rock-salt InP / MACE-MPA-0 (machine-learned potential) / unit cell volume 168.8 Å³ / number of formula units Z 4 / volume per atom 21.10 Å³
BeHf2GeTe in P-6m2 / r2SCAN+rVV10 / unit cell volume (5 atoms) 90.10 Å³
BaSrHf2N4 in P21 / DFT (r2SCAN) / unit cell volume 316.2 Å³ / number of formula units Z 2 / volume per atom 19.76 Å³
CuIn2 in Fm-3m / TM / unit cell volume 240.8 Å³ / number of atoms in the cell 12 / volume per atom 20.07 Å³
RhTa in P21/m / DFT (PBEsol) / unit cell volume (4 atoms) 62.15 Å³
RhNi12Fe3 in P4/mmm / DFT (r2SCAN) / unit cell volume 176.5 Å³ / number of formula units Z 1
TaCu3Te4 in P-43m / DFT (r2SCAN) / unit cell volume (Z = 1) 211.8 Å³
WN in P63mc / DFT (PBE) / unit cell volume (Z = 2) 47.63 Å³
HfAgCuP2 in Cm / DFT (PBEsol) / unit cell volume (10 atoms) 165.1 Å³ / volume per atom 16.51 Å³
IrInFeS5 in Cc / r2SCAN+rVV10 / unit cell volume (32 atoms) 537.9 Å³
Ag2SrGeCl6 in R3 / WC / unit cell volume (hexagonal axes) 751.2 Å³ / number of atoms in the cell 30 / volume per atom 25.04 Å³
Cd5Mg3O8 in Pm / DFT (PBEsol) / unit cell volume 231.9 Å³ / number of formula units Z 1